With HISS, we obtain for Ta2ZnAl [Amm2, No. 38] a density of states within about 0.4 eV of the Fermi level of 0.317 states/eV per atom.